compound & space group & system & method & result \\
\hline
F$_{2}$Ga & C2/c & mobile holes (h⁺) & r2SCAN + spin-orbit coupling & maximum PF/τ at 300 K 8.7 ×10¹⁰ W/(m K² s); maximum PF/τ at 600 K 18 ×10¹⁰ W/(m K² s); maximum PF/τ at 900 K 24 ×10¹⁰ W/(m K² s) \\
ordered Ga$_{0.5}$Al$_{0.5}$Sb & P$\bar{4}$m2 & - & r2SCAN and r2SCAN+rVV10 & highest polar LO phonon frequency 340 cm-1 \\